Computed values

Ta6VMn5 (Cmmm) by r2SCAN → mean Bader charge (Ta) 0.58 e, mean Bader charge (V) 0.33 e, mean Bader charge (Mn) -0.76 e
C16H14F3NO3 (P-1) by r²SCAN+rVV10 → mean Bader charge (C) 0.30 e, mean Bader charge (H) 0.06 e, mean Bader charge (O) -1.03 e, mean Bader charge (N) -0.54 e, mean Bader charge (F) -0.67 e
BiInS (Pnma) by r²SCAN+rVV10 → mean Bader charge (Bi) 0.03 e, mean Bader charge (In) 0.96 e, mean Bader charge (S) -0.99 e
W2N3 (P31) by r2SCAN → mean Bader charge (W) 2.07 e, mean Bader charge (N) -1.38 e
InPS4 (C2/m) by r²SCAN+rVV10 → mean Bader charge (In) 1.44 e, mean Bader charge (P) 1.51 e, mean Bader charge (S) -0.74 e
NiPS (P2_1/c) by r2SCAN → mean Bader charge (Ni) 0.48 e, mean Bader charge (P) 0.19 e, mean Bader charge (S) -0.67 e
W4Cr5 (I4/mmm) by r2SCAN → mean Bader charge (W) -0.31 e, mean Bader charge (Cr) 0.25 e
ScHf3 (Pmm2) by r2SCAN → mean Bader charge (Sc) 1.21 e, mean Bader charge (Hf) -0.40 e
CaLaCu2 (P6_3/mmc) by r2SCAN → mean Bader charge (Ca) 1.22 e, mean Bader charge (La) 1.15 e, mean Bader charge (Cu) -1.19 e
CuS2O7 (P-1) by r²SCAN+U → mean Bader charge (Cu) 1.43 e, mean Bader charge (S) 4.01 e, mean Bader charge (O) -1.35 e
Y8PtAg2 (C2/m) by r2SCAN → mean Bader charge (Y) 1.12 e, mean Bader charge (Pt) -3.43 e, mean Bader charge (Ag) -2.77 e
La4CSe2S (P2/m) by r²SCAN+rVV10 → mean Bader charge (La) 1.61 e, mean Bader charge (C) -2.11 e, mean Bader charge (Se) -1.40 e, mean Bader charge (S) -1.52 e
barium zirconium selenide (BaZrSe3) (C222_1) by r²SCAN+rVV10 → mean Bader charge (Ba) 1.55 e, mean Bader charge (Zr) 1.96 e, mean Bader charge (Se) -1.17 e
SrGa (Cmcm) by r2SCAN → mean Bader charge (Sr) 1.29 e, mean Bader charge (Ga) -1.29 e
rubidium tetrafluoroaurate (RbAuF4) (I4/mcm) by r2SCAN → mean Bader charge (Rb) 0.93 e, mean Bader charge (Au) 1.54 e, mean Bader charge (F) -0.62 e
SrFeAl3 (Pm-3m) by r2SCAN → mean Bader charge (Sr) 1.22 e, mean Bader charge (Fe) -4.25 e, mean Bader charge (Al) 1.01 e
KU2(PO4)3 (R-3c) by r²SCAN+U → mean Bader charge (K) 0.91 e, mean Bader charge (U) 2.80 e, mean Bader charge (P) 3.90 e, mean Bader charge (O) -1.52 e
Ca2Ni3Ge (P6_3/mmc) by r2SCAN → mean Bader charge (Ca) 1.26 e, mean Bader charge (Ni) -0.62 e, mean Bader charge (Ge) -0.67 e
Mg6Pt2Ga (Immm) by r2SCAN → mean Bader charge (Mg) 1.45 e, mean Bader charge (Pt) -3.32 e, mean Bader charge (Ga) -2.04 e
Na2CuNbS4 (P-42m) by r²SCAN+rVV10 → mean Bader charge (Na) 0.87 e, mean Bader charge (Cu) 0.49 e, mean Bader charge (Nb) 1.83 e, mean Bader charge (S) -1.02 e
Ba2Ru2P2N (C2/m) by r2SCAN → mean Bader charge (Ba) 1.27 e, mean Bader charge (Ru) 0.14 e, mean Bader charge (P) -0.80 e, mean Bader charge (N) -1.23 e
YTh3P4 (Pm-3m) by r2SCAN → mean Bader charge (Y) 1.81 e, mean Bader charge (Th) 1.92 e, mean Bader charge (P) -1.90 e
Hg5At2 (C2/m) by r²SCAN+rVV10 → mean Bader charge (Hg) 0.08 e, mean Bader charge (At) -0.20 e
PuSnBr5 (P2_1/m) by r²SCAN+rVV10 → mean Bader charge (Pu) 1.91 e, mean Bader charge (Sn) 1.20 e, mean Bader charge (Br) -0.62 e
Ba6Rh2PdAg (R3) by r2SCAN → mean Bader charge (Ba) 1.03 e, mean Bader charge (Rh) -1.74 e, mean Bader charge (Pd) -1.50 e, mean Bader charge (Ag) -1.21 e
SrRhPtSn2 (P4/nmm) by r2SCAN → mean Bader charge (Sr) 1.44 e, mean Bader charge (Rh) -0.78 e, mean Bader charge (Pt) -1.47 e, mean Bader charge (Sn) 0.40 e
Ti2MnCoPt2Ga2 (P-4m2) by r2SCAN → mean Bader charge (Ti) 1.42 e, mean Bader charge (Mn) 0.24 e, mean Bader charge (Co) -0.19 e, mean Bader charge (Pt) -1.68 e, mean Bader charge (Ga) 0.24 e
La6SiSe2S3 (C2/m) by r²SCAN+rVV10 → mean Bader charge (La) 1.57 e, mean Bader charge (Si) -1.91 e, mean Bader charge (Se) -1.46 e, mean Bader charge (S) -1.54 e
Li8HgAl2 (R-3m) by r2SCAN → mean Bader charge (Li) 0.84 e, mean Bader charge (Hg) -2.36 e, mean Bader charge (Al) -2.18 e
Rb2(OH)Br (P21/m) by r²SCAN+rVV10 → mean Bader charge (Rb) 0.84 e, mean Bader charge (O) -1.34 e, mean Bader charge (H) 0.49 e, mean Bader charge (Br) -0.83 e
Y2NiPd3Ga4 (P-4m2) by r2SCAN → mean Bader charge (Y) 1.80 e, mean Bader charge (Ni) -0.40 e, mean Bader charge (Pd) -1.16 e, mean Bader charge (Ga) 0.07 e
La5AuIn4 (P4/mmm) by r2SCAN → mean Bader charge (La) 1.24 e, mean Bader charge (Au) -1.48 e, mean Bader charge (In) -1.18 e